DFT results

DFT-LDA predicts that CoMo (P4/mmm) has a volume of the unit cell of 24.46 Å³, a number of formula units Z of 1 and a volume per atom of 12.23 Å³.
r2SCAN+U predicts that Co$_{2}$Hf$_{2}$Na$_{5}$O$_{24}$TlV$_{6}$ (C2/c) has a volume of the unit cell of 2045 Å³ and a number of formula units Z of 4.
PET-OMAD-S (machine-learned potential) gives Pb3ZnSTeSe2 (Amm2) a volume of the unit cell of 456.8 Å³ and a number of atoms in the cell of 16.
PET-OMat-S (machine-learned potential) gives ErSc$_{3}$In$_{2}$N$_{6}$ (P3m1) a volume of the unit cell (12 atoms) of 149.6 Å³.
DFT (PBEsol) predicts that Hf5VC4 (P-3m1) has a volume of the unit cell (Z = 1) of 140.5 Å³ and a volume per atom of 14.05 Å³.
r2SCANh gives Ca$_{7}$O$_{32}$RaW$_{8}$ (P1) a volume of the unit cell (48 atoms) of 649.4 Å³.
DFT (PBEsol) gives LiMgIn (I4mm) a volume of the unit cell of 121.1 Å³ and a number of formula units Z of 2.
HSE06 hybrid DFT gives caesium triborate (CsB$_{3}$O$_{5}$) (P2$_{1}$2$_{1}$2$_{1}$) a volume of the unit cell (Z = 4) of 505.4 Å³.
r2SCANh predicts that BaLi$_{2}$P$_{2}$ (Fmmm) has a volume of the unit cell (20 atoms) of 397.1 Å³.
r2SCAN meta-GGA predicts that rock-salt germanium(II) sulfide (Fm-3m) has a volume of the unit cell (8 atoms) of 156.3 Å³ and a volume per atom of 19.54 Å³.
B3LYP predicts that c-boron monoarsenide has a volume of the unit cell (8 atoms) of 112.2 Å³ and a volume per atom of 14.02 Å³.
r2SCAN meta-GGA gives HfMoCN (P3m1) a volume of the unit cell of 46.34 Å³ and a number of atoms in the cell of 4.
SevenNet-0 (machine-learned potential) gives As$_{4}$BGaIn$_{2}$ (Pm) a volume of the unit cell of 186.5 Å³ and a number of formula units Z of 1.
r2SCAN meta-GGA gives Mg$_{2}$Pt$_{3}$Si (R-3m) a volume of the unit cell (hexagonal axes) of 288.3 Å³ and a number of formula units Z of 3.
rev-vdW-DF2 gives Sc2Pd2HgAu (Amm2) a volume of the unit cell (12 atoms) of 216.6 Å³.
PET-OMat-S (machine-learned potential) gives Al$_{4}$CoIrNi$_{2}$ (Pmm2) a volume of the unit cell (Z = 1) of 99.70 Å³.
rev-vdW-DF2 gives HfS$_{4}$Sn (C2/m) a volume of the unit cell of 272.8 Å³ and a number of atoms in the cell of 12.
r2SCAN+rVV10 predicts that CsKRb$_{4}$Sb$_{2}$ (P-6m2) has a volume of the unit cell of 385.4 Å³ and a number of formula units Z of 1.
DFT (PBE) gives B$_{2}$BrY (I4/mmm) a volume of the unit cell (Z = 4) of 307.8 Å³ and a volume per atom of 19.24 Å³.
SevenNet-0 (machine-learned potential) predicts that Co$_{6}$IrMo (P4/mmm) has a volume of the unit cell of 92.53 Å³ and a number of formula units Z of 1.
r2SCAN+rVV10 predicts that Pa$_{3}$Sb$_{5}$Ta (P6$_{3}$/mcm) has a volume of the unit cell (Z = 2) of 444.4 Å³.
r2SCAN meta-GGA predicts that K$_{2}$NaO$_{9}$Ta$_{3}$ (P-3m1) has a volume of the unit cell of 189.2 Å³ and a number of formula units Z of 1.
HSE06 hybrid DFT predicts that Mo3Ru4Co (Cmm2) has a volume of the unit cell of 219.7 Å³, a number of formula units Z of 2 and a volume per atom of 13.73 Å³.
r2SCAN+rVV10 gives KPPbS$_{4}$ (Pnma) a volume of the unit cell of 715.1 Å³, a number of formula units Z of 4 and a volume per atom of 25.54 Å³.
r2SCAN meta-GGA predicts that CoIn$_{3}$La$_{4}$ (P4/mmm) has a volume of the unit cell (8 atoms) of 231.8 Å³ and a volume per atom of 28.98 Å³.
r2SCAN+U predicts that F$_{6}$GaLiZn (P-31c) has a volume of the unit cell of 184.7 Å³ and a number of formula units Z of 2.
r2SCAN meta-GGA gives CaGe$_{3}$ (I4/mmm) a volume of the unit cell (Z = 8) of 663.9 Å³ and a volume per atom of 20.75 Å³.
DFT (PBEsol) gives In2Ga2P2SbAs (Cm) a volume of the unit cell of 811.1 Å³ and a number of formula units Z of 4.
r2SCAN meta-GGA gives Ir$_{2}$LaO$_{6}$Pt (Cmmm) a volume of the unit cell (Z = 2) of 249.2 Å³.
PET-OMat-S (machine-learned potential) predicts that Pt6Li6Zn2SnGe (Fmm2) has a volume of the unit cell (64 atoms) of 951.0 Å³ and a volume per atom of 14.86 Å³.
DFT-LDA predicts that Hg4S2SeTe (R3m) has a volume of the unit cell (hexagonal axes, 24 atoms) of 666.3 Å³.
r2SCAN meta-GGA predicts that Ta$_{5}$Zr$_{2}$ (I4/mmm) has a volume of the unit cell (14 atoms) of 273.3 Å³.